[r2SCAN] CaC2-type LuC2: electrical resistivity at 300 K = 14.0 μΩ·cm
[PBEsol] ordered Ti0.5Hf0.5B in Amm2: electrical resistivity at 300 K = 19.2 μΩ·cm
[r2SCAN] InZrIr2 in I4/mmm: electrical resistivity at 300 K = 8.8 μΩ·cm
[PBEsol+SOC] InPtLa in P-62m: electrical resistivity at 300 K = 66.0 μΩ·cm